{"compound": "Ag5Al3", "space_group": "C2/m", "method": "PBEsol", "unit cell volume (16 atoms) [Å³]": 257.9}
{"compound": "Ge2N2O", "space_group": "Cmc2_1, orthorhombic", "method": "PBEsol", "unit cell volume (Z = 4) [Å³]": 277.0}
{"compound": "ordered Si0.5Ge0.5", "space_group": "P6_3/mmc, hexagonal", "method": "r2SCAN", "volume of the unit cell [Å³]": 71.15, "number of atoms in the cell": 4}
{"compound": "Mo3S4Te2", "space_group": "P-3m1, trigonal", "method": "r²SCAN+rVV10", "volume of the conventional unit cell (9 atoms) [Å³]": 183.0}